Calculated properties

monoclinic Hf6ZrNbN8 (C2) by r2SCAN meta-GGA → volume of the unit cell 367.5 Å³, number of formula units Z 2, volume per atom 11.48 Å³
monoclinic CsLuSiS4 (P21/c) by HSEsol → volume of the unit cell (Z = 4) 719.6 Å³
hexagonal NiMoP2 (P63/mmc) by DFT-LDA → volume of the unit cell (Z = 2) 103.5 Å³
Sr3Pb3N2Bi2 (P-3m1) by r2SCAN meta-GGA → volume of the unit cell 565.3 Å³, number of atoms in the cell 20
orthorhombic Ru2Co3Rh (Pmm2) by DFT (PBEsol) → volume of the unit cell 71.50 Å³, number of atoms in the cell 6, volume per atom 11.92 Å³
orthorhombic Ir2C (Pnnm) by DFT (PBEsol) → volume of the unit cell 71.76 Å³, number of atoms in the cell 6, volume per atom 11.96 Å³
orthorhombic Ca3Zn2Ge3 (Cmcm) by r2SCAN meta-GGA → volume of the unit cell 686.7 Å³, number of formula units Z 4, volume per atom 21.46 Å³
orthorhombic GaInNAs (Pmn21) by rev-vdW-DF2 → volume of the unit cell 156.1 Å³, number of formula units Z 2, volume per atom 19.52 Å³
rhombohedral CaPdAs2O6 (R3) by MACE-MPA-0 (machine-learned potential) → volume of the unit cell (hexagonal axes, 30 atoms) 473.4 Å³, volume per atom 15.78 Å³
tetragonal Mo4Ni3Ga2 (I4/mmm) by DFT (PBE) → volume of the unit cell 251.8 Å³, number of formula units Z 2
orthorhombic Sr3Rh2Au2Ge4 (Immm) by r2SCAN meta-GGA → volume of the unit cell (22 atoms) 481.6 Å³
monoclinic Hg2TeO4 (C2/c) by r2SCAN+rVV10 → volume of the unit cell 462.8 Å³, number of formula units Z 4